crystal, space group, theory, result
BaPbTi₂O₆, #107, DFT-r2SCAN, total magnetic moment 0.00 μB/formula unit
Heusler ScAu₂Al, -, revTPSS, total magnetic moment 0.00 μB per formula unit
Y₆MnSn₂, #189, DFT-PBEsol, magnetic moment 0.10 μB per formula unit
Au₃GaO₄, #5, DFT-r2SCAN, total magnetic moment per formula unit 0.00 μB